Simulation summary

| Compound | Symmetry | Case | Method | Result |
|---|---|---|---|---|
| C2H9N4O4As | Cc, no. 9 | - | r2SCAN+D3(BJ) | maximum distance from N to its first-shell neighbors 1.037 Å |
| C7H8N4S | P2_1, no. 4 | at 1 GPa | HSE06+D3 | maximum distance from N to its first-shell neighbors 1.444 Å; change in cell volume -6.851 % |
| Ti8C2N3 | C2/m, no. 12 | +1.5% biaxial strain in the (001) plane | r²SCAN | maximum distance from N to its first-shell neighbors 2.118 Å; lattice strain perpendicular to the (001) planes -0.913 % |